DFT results

We ran r²SCAN on L10 MnAl and found that its length of lattice vector a is 2.721 Å and its cell parameter along the c axis is 3.624 Å. Measurements on MnAl (P4/mmm) find a = 2.77, c = 3.54 Å (τ, tetragonally distorted CsCl type).

We ran HSE06 on LiCdInSe3 (space group Cm, #8) and found that its computed E_g (direct) is 2.04 eV and its computed fundamental gap including spin–orbit effects is 1.96 eV.

When KNaGdTaO5 (space group P4/nmm, #129) is calculated with r²SCAN with spin–orbit coupling, the spin-only saturation magnetization μ₀M_s is 0.62 T.

When PtAgBi (space group F-43m, #216) is calculated with r²SCAN, the Pt 5d electron count per atom (filled states) is 9.2, the mean energy of the filled platinum 5d states measured from the Fermi level is -3.03 eV, the Ag 4d electron count per atom (filled states) is 9.8, the mean energy of the filled silver 4d states measured from the Fermi level is -4.41 eV, the Bi 6s electron count per atom (filled states) is 1.9 and the mean energy of the filled bismuth 6s states measured from the Fermi level is -11.06 eV.

When LiUO2(AsO4)·4H2O (space group P4/n, #85) is calculated with r²SCAN shifted to the HSE06 gap with spin–orbit coupling, the optical absorption edge at 1 μm⁻¹ (direct transitions only) is 4.79 eV, the computed onset–gap separation (E_onset − E_gap) is 0.11 eV, the optical absorption edge at 10 μm⁻¹ (direct transitions only) is 5.73 eV, the linear absorption coefficient (direct transitions, 589 nm) is 0.00 per μm and the ideal solar cell efficiency for a 0.5 μm thick absorber with direct absorption only is 0.0 %.

When Rb2Sc2PaTe6 (space group C2/m) is calculated with r²SCAN+rVV10, the conduction-band density-of-states effective mass is 1.9 m0, the effective density of states in the conduction band at 300 K is 6.8e+19 cm^-3, the CB1–CB2 separation within the CBM spin channel is 0.02 eV, the energy separation to the opposite-spin conduction band minimum is 0.08 eV, the density of states effective mass of holes is 16 m0 and the effective density of states in the valence band at 300 K is 1.7e+21 cm^-3.

We ran HSE06 on the point defect Co_i in β-Ga2O3 (space group C2/m, #12) (remark: further charges may be stable) and found that its 0–0 transition energy for hole capture starting from charge state +1 is 2.94 eV, its lattice reorganization energy λ (h⁺ capture, initial q = +1) is 1.18 eV, its E_em (radiative h⁺ capture, initial charge +1) is 1.77 eV and its 300 K emission peak width (FWHM) for capture of a VBM hole by the +1 charge state is 0.71 eV.

When SrMn(PO4)2 (space group C2/m, #12) is calculated with r²SCAN+U, the antiferromagnetic transition temperature is 2.9 K, the mean-field ordering temperature is 18 K and the Curie-Weiss temperature θ_CW is -21 K.

We ran r²SCAN on Ca2La3Sb3O14 (space group R-3m, #166) and found that its Sb 5p electron count per atom (filled states) is 1.1, its antimony 5p band centre (filled states only, valence band top at zero) is -4.07 eV, its O 2p electron count per atom (filled states) is 5.0 and its oxygen 2p band centre (filled states only, valence band top at zero) is -1.59 eV.

When FeCuN (space group P4/nmm, #129) (pressure: 12 GPa) is calculated with PBEsol, the lowest ω_opt(Γ) (< 0 if imaginary) is 74.30 cm⁻¹.

When Pnma LaAsTe(001) on I-42d MgSiAs2(110) is calculated with r²SCAN+rVV10, the work per unit area to separate the interface into two free surfaces is 0.78 J/m^2, the smallest cross-interface atomic separation is 2.64 Å and the interfacial dipole shift is -0.75 eV.

We ran r²SCAN on SrMnGa2Ge (space group P4/mmm) and found that its plasma frequency is 3.04 eV, its v_F,rms is 4.96 ×10⁵ m/s, its ρ·λ is 27.2 ×10⁻¹⁶ Ω m², its minimum plasma energy ħω_p is 2.74 eV, its maximum plasma frequency is 3.57 eV and its ρλ product along the best axis is 20.6 ×10⁻¹⁶ Ω m².

We ran r²SCAN with spin–orbit coupling on electrons in rhombohedral pyrochlore La3Zn2Sb3O14 and found that its S (300 K, doping 1e+18 cm⁻³) is -370 μV K⁻¹, its S (300 K, doping 1e+19 cm⁻³) is -183 μV K⁻¹ and its S (300 K, doping 1e+20 cm⁻³) is -54 μV K⁻¹.

We ran r²SCAN+rVV10 on CsCl3 (space group Pnma, #62) and found that its CBM effective mass is 27.00 m0.

When the (110) surface of Ba9Sn11O30 (space group P1) is calculated with r²SCAN, the specific surface energy is 1.22 J/m^2.

We ran r²SCAN on TlRuSbO6 (space group P312) and found that its density of states at the Fermi level with spin-orbit coupling is 0.16 per eV per atom.

When NaTe3 (space group P-3c1, #165) is calculated with r²SCAN+rVV10 shifted to the HSE06 gap, the static index of refraction (electronic only) is 5.16, the electronic part of the relative permittivity (ε_el) is 26.6, the refractive index at 589 nm is 2.33, the long-wavelength refractive-index anisotropy is 0.252, the optical anisotropy Δn (589 nm) is 0.453 and the optical absorption edge at 1 μm⁻¹ (direct transitions only) is 0.98 eV.

When electrons in Mg2InTaO6 (space group R3, #146) is calculated with r²SCAN with spin–orbit coupling, the S (600 K, doping 1e+18 cm⁻³) is -707 μV K⁻¹, the S (600 K, doping 1e+19 cm⁻³) is -508 μV K⁻¹, the S (600 K, doping 1e+20 cm⁻³) is -312 μV K⁻¹ and the S (600 K, doping 1e+21 cm⁻³) is -134 μV K⁻¹.

When Li2NiO3 (space group C2/m, #12) is calculated with r²SCAN+U, the bulk elastic modulus is 134 GPa.

When BeZn3Se4 (space group P-43m) (+3% uniaxial strain along [001], other dimensions held) is calculated with HSE06, the average nearest-neighbour interatomic distance is 2.365 Å, the minimum first-shell distance around Se is 2.294 Å and the maximum distance from Se to its first-shell neighbors is 2.484 Å.

We ran HSE06 on the point defect Ba_Na in NaBa3TaO6 (space group R-3c, #167) and found that its (+1/0) thermodynamic transition level above the valence band edge is 4.39 eV, its (+1/0) thermodynamic transition level below the conduction band edge is 0.53 eV and its (0/-1) thermodynamic transition level above the valence band edge is 4.82 eV.

We ran r²SCAN on BaLa2Ti3O10 (space group Cmcm) and found that its electronic part of the relative permittivity (ε_el) is 4.98, its ionic part of the relative permittivity is 71.6, its refractive index n is 2.23, its Δn is 0.108, its sub-bandgap reflectance is 0.145 and its clamped-ion polarisability is 29.0 Å³ per formula unit.

We ran r²SCAN on PdRhGeO6 (space group P42nm, #102) and found that its CBM effective mass is 6.00 m0.

When BaCr2(P2O7)2 (space group P-1, #2) is calculated with HSE06, the size of the largest magnetic moment inside any chromium atomic sphere is 2.44 Bohr magnetons.